{"formula": "Ga40O60 glass", "case": "Te_Ga", "xc": "HSE06 hybrid DFT", "remark": "this method failed its lab check; a learned potential made the glass; often metastable", "standard deviation over sites of the transition level above valence band (+1/0) [eV]": 0.20}
{"formula": "amorphous In2O3", "case": "interstitial C", "xc": "HSE06 hybrid DFT", "remark": "this method failed its lab check; a learned potential made the glass; often metastable", "standard deviation over sites of the transition level above valence band (+4/+2) [eV]": 0.23}
{"formula": "Hf16.67Si16.67O66.67 glass", "case": "Li_i", "xc": "HSE06 hybrid DFT", "remark": "this method failed its lab check; a learned potential made the glass; the carrier often lies away from the defect", "standard deviation over sites of the transition level above valence band (+1/0) [eV]": 0.20}
{"formula": "Ta28.57O71.43 glass", "case": "Co_Ta", "xc": "HSE06 hybrid DFT", "remark": "this method failed its lab check; a learned potential made the glass", "standard deviation over sites of the transition level above valence band (0/-1) [eV]": 0.56, "standard deviation over sites of the transition level above valence band (-1/-2) [eV]": 0.18, "standard deviation over sites of the transition level above valence band (-2/-3) [eV]": 0.20, "standard deviation over sites of the transition level above valence band (0/-2) [eV]": 0.31}
{"formula": "amorphous WO3", "case": "P on W's site", "xc": "HSE06 hybrid DFT", "remark": "this method failed its lab check; a learned potential made the glass", "standard deviation over sites of the transition level above valence band (0/-1) [eV]": 0.35}
{"formula": "La40O60 glass", "case": "Pt_La", "xc": "HSE06 hybrid DFT", "remark": "this method failed its lab check; a learned potential made the glass", "standard deviation over sites of the transition level above valence band (+1/0) [eV]": 0.85, "standard deviation over sites of the transition level above valence band (0/-1) [eV]": 0.13, "standard deviation over sites of the transition level above valence band (-1/-2) [eV]": 0.27, "standard deviation over sites of the transition level above valence band (-2/-3) [eV]": 0.15, "standard deviation over sites of the transition level above valence band (+1/-1) [eV]": 0.45, "standard deviation over sites of the transition level above valence band (-1/-3) [eV]": 0.14}
{"formula": "Y40O60 glass", "case": "C_i", "xc": "HSE06 hybrid DFT", "remark": "this method failed its lab check; a learned potential made the glass; often metastable", "standard deviation over sites of the transition level above valence band (+1/0) [eV]": 0.20}
{"formula": "Al42.86N14.29O42.86 glass", "case": "Cl_i", "xc": "HSE06 hybrid DFT", "remark": "this method failed its lab check in oxides; a learned potential made the glass; the carrier often lies away from the defect", "standard deviation over sites of the transition level above valence band (+1/-1) [eV]": 0.58}
{"formula": "Zr33.33O66.67 glass", "case": "Pt_i", "xc": "HSE06 hybrid DFT", "remark": "this method failed its lab check; a learned potential made the glass", "standard deviation over sites of the transition level above valence band (+2/0) [eV]": 0.45}
{"formula": "Si36.36N18.18O45.45 glass", "case": "Mo_Si", "xc": "HSE06 hybrid DFT", "remark": "this method failed its lab check in oxides; a learned potential made the glass; HSE06 spreads holes too much in silica; often metastable", "standard deviation over sites of the transition level above valence band (+2/+1) [eV]": 0.26}
{"formula": "Al40O60 glass", "case": "Y_Al", "xc": "HSE06 hybrid DFT", "remark": "this method failed its lab check; a learned potential made the glass; often metastable; the carrier often lies away from the defect", "standard deviation over sites of the transition level above valence band (0/-1) [eV]": 0.35}
{"formula": "Nb28.57O71.43 glass", "case": "Zr_Nb", "xc": "HSE06 hybrid DFT", "remark": "this method failed its lab check; a learned potential made the glass", "standard deviation over sites of the transition level above valence band (0/-1) [eV]": 0.18}
{"formula": "Zr16.67Si16.67O66.67 glass", "case": "P_Si", "xc": "HSE06 hybrid DFT", "remark": "this method failed its lab check; a learned potential made the glass", "standard deviation over sites of the transition level above valence band (+1/-1) [eV]": 0.25}